Calculated properties

## ZnO (zinc oxide)
CHGNet 0.3.0 (machine-learned potential) results
cell volume (4 atoms): 49.60 Å³
volume per atom: 12.40 Å³

## RbBiSTe (space group R3m)
PET-OMat-S (machine-learned potential) results
volume of the conventional unit cell (hexagonal axes, 12 atoms): 413.7 Å³

## ZrNiCuAl intermetallic (space group P3̄m1)
r2SCAN+rVV10 results
volume of the unit cell: 118.1 Å³
number of atoms in the cell: 8

## CaNi₂AgZn₂ intermetallic (space group P3̄m1)
PBEsol results
unit cell volume (Z = 1): 97.00 Å³

## MgPd₂As (magnesium palladium arsenide) (space group Pnma)
PET-MAD-S 1.6 (machine-learned potential) results
volume of the unit cell: 267.5 Å³
number of formula units Z: 4

## SrS3 (space group Aea2)
HSEsol results
volume of the unit cell: 387.0 Å³
number of atoms in the cell: 16

## GaKPo₂ (space group I4/mcm)
HISS results
volume of the conventional unit cell (16 atoms): 558.2 Å³
volume per atom: 34.89 Å³

## Zn₂MgSeTe₂ (space group P3m1)
LDA results
unit-cell volume: 158.7 Å³
number of formula units Z: 1

## NiAgSn₆ intermetallic (space group R3̄)
PBEsol results
unit cell volume (hexagonal axes): 565.3 Å³
number of atoms in the cell: 24

## ScAlN₂ (scandium aluminum nitride) (space group P3m1)
PET-OMAD-S (machine-learned potential) results
unit-cell volume: 49.01 Å³
number of formula units Z: 1

## ZrS₂ (zirconium sulfide) (space group P3̄m1)
PBE+D3(BJ) results
unit cell volume (3 atoms): 65.36 Å³

## Na₄PoO₅ (space group P1̄)
r2SCAN results
unit cell volume: 256.6 Å³
number of formula units Z: 2

## SnSe2 (space group Fd-3m)
LDA results
unit-cell volume (48 atoms): 1248 Å³

## Ag4Pb2S2Te3Se (space group P1)
PET-OMat-S (machine-learned potential) results
unit-cell volume: 374.7 Å³
number of formula units Z: 1

## 1T-SiTe₂
HSEsol+SOC results
cell volume (3 atoms): 81.83 Å³

## AcPt₂In₄ intermetallic (space group Pnma)
r2SCAN results
cell volume (Z = 4): 641.5 Å³